With DFT (r2SCAN), we obtain for MgCu2Ag (P4mm) a unit cell volume of 58.72 Å³ and a number of formula units Z of 1.

With r2SCANh, we obtain for Bi3InNb12O36 (Cm) a unit cell volume of 1315 Å³, a number of formula units Z of 2 and a volume per atom of 12.64 Å³.